First-principles data

* Ti₂Nb₂VB₆ in Cmmm: r2SCAN energy above hull 82 meV/atom, cohesive energy 6.70 eV/atom, states at Fermi level 0.20 per eV per atom, unenhanced Sommerfeld coefficient 5.3 mJ/(mol K²), density 5.95 g/cm³
* HfRh₂Zn in Fm3̄m: r2SCAN energy above hull 0.0 meV/atom, cohesive energy 5.58 eV/atom, states at Fermi level 0.15 per eV per atom, unenhanced Sommerfeld coefficient 1.40 mJ/(mol K²), density 12.37 g/cm³, formation energy with spin-orbit coupling -0.904 eV/atom
* Nb3V2Mo in Cmmm: r2SCAN energy above hull 55 meV/atom, cohesive energy 5.74 eV/atom, states at Fermi level 0.88 per eV per atom, unenhanced Sommerfeld coefficient 12.42 mJ/(mol K²), density 8.08 g/cm³
* Hf4C3N in Pm-3m: r2SCAN energy above hull 2 meV/atom, cohesive energy 7.98 eV/atom, states at Fermi level 0.16 per eV per atom, unenhanced Sommerfeld coefficient 3.04 mJ/(mol K²), density 12.93 g/cm³, formation energy with spin-orbit coupling -1.345 eV/atom
* Ba₁₂PdAu₅ in C2/m: r2SCAN+rVV10 energy above hull 17 meV/atom, cohesive energy 3.28 eV/atom, states at Fermi level 0.75 per eV per atom, unenhanced Sommerfeld coefficient 32.0 mJ/(mol K²), density 5.33 g/cm³, formation energy with spin-orbit coupling -0.489 eV/atom
* PdGaO₂ in P6₃/mmc: r2SCAN energy above hull 22 meV/atom, cohesive energy 4.58 eV/atom, states at Fermi level 0.11 per eV per atom, unenhanced Sommerfeld coefficient 1.08 mJ/(mol K²), density 7.66 g/cm³
* Cr₂Zn₂Al₇ in C2/m: r2SCAN energy above hull 66 meV/atom, cohesive energy 3.27 eV/atom, states at Fermi level 0.36 per eV per atom, unenhanced Sommerfeld coefficient 9.5 mJ/(mol K²), density 4.27 g/cm³
* Sr₃YAl₈ in R3m: r2SCAN energy above hull 37 meV/atom, cohesive energy 3.52 eV/atom, states at Fermi level 0.41 per eV per atom, unenhanced Sommerfeld coefficient 11.5 mJ/(mol K²), density 3.49 g/cm³
* Zr₆CoSi₂ in P6̄2m: r2SCAN energy above hull 75 meV/atom, cohesive energy 5.90 eV/atom, states at Fermi level 1.18 per eV per atom, unenhanced Sommerfeld coefficient 25.02 mJ/(mol K²), density 6.37 g/cm³
* Pt₂IrTe₆ in P3̄1m: r2SCAN+rVV10 energy above hull 0.0 meV/atom, cohesive energy 4.29 eV/atom, states at Fermi level 0.18 per eV per atom, unenhanced Sommerfeld coefficient 3.69 mJ/(mol K²), density 10.07 g/cm³, formation energy with spin-orbit coupling -0.398 eV/atom
* Ca6CuAg2 in Immm: r2SCAN energy above hull 78 meV/atom, cohesive energy 2.56 eV/atom, states at Fermi level 0.82 per eV per atom, unenhanced Sommerfeld coefficient 17.37 mJ/(mol K²), density 3.13 g/cm³
* Zr2Co3CuAl2 in P3m1: r2SCAN energy above hull 114 meV/atom, cohesive energy 4.95 eV/atom, states at Fermi level 0.54 per eV per atom, unenhanced Sommerfeld coefficient 10.24 mJ/(mol K²), density 6.64 g/cm³
* MgAu2In in Fm-3m: r2SCAN energy above hull 40 meV/atom, cohesive energy 3.15 eV/atom, states at Fermi level 0.25 per eV per atom, unenhanced Sommerfeld coefficient 2.40 mJ/(mol K²), density 11.86 g/cm³, formation energy with spin-orbit coupling -0.412 eV/atom
* Mg₄IrPdGe₂ in P6̄m2: r2SCAN energy above hull 22 meV/atom, cohesive energy 3.73 eV/atom, states at Fermi level 0.17 per eV per atom, unenhanced Sommerfeld coefficient 3.12 mJ/(mol K²), density 6.42 g/cm³, formation energy with spin-orbit coupling -0.493 eV/atom
* PtAuBi₄ in P2₁/c: r2SCAN+rVV10 energy above hull 8 meV/atom, cohesive energy 3.48 eV/atom, states at Fermi level 0.50 per eV per atom, unenhanced Sommerfeld coefficient 7.02 mJ/(mol K²), density 12.75 g/cm³, formation energy with spin-orbit coupling -0.085 eV/atom
* Ag₆TiCl₁₂ in R3̄: r2SCAN+rVV10 energy above hull 28 meV/atom, cohesive energy 3.05 eV/atom, states at Fermi level 0.48 per eV per atom, unenhanced Sommerfeld coefficient 21.7 mJ/(mol K²), density 4.29 g/cm³